At the r²SCAN level, Ag2CO3 (C2/c) shows a formation energy relative to the convex hull of 51 meV per atom, a cohesive energy E_c of 4.45 eV per atom and a mass density of 5.92 g cm⁻³. Experimentally, Ag2CO3 (P21/m) has a density of 6.077 g/cm³ (given as specific gravity).
At the r²SCAN level, BaSr (P6̄m2, No. 187) (remark: doubtful) shows a room-temperature resistivity of 89.0 μΩ-cm.
According to PET-OMAD-S+D3(BJ) (machine-learned potential), BiInS₃ (Cmc2₁, No. 36) has a formation energy from the elements of -0.55 eV per atom.
At the HSE06 + spin-orbit coupling level, electrons in Bi2TiO5 (Cmc21) shows a largest ratio of power factor to scattering time at 300 K of 3.5 ×10¹⁰ W/(m K² s), a largest ratio of power factor to scattering time at 600 K of 9.1 ×10¹⁰ W/(m K² s) and a largest ratio of power factor to scattering time at 900 K of 14 ×10¹⁰ W/(m K² s).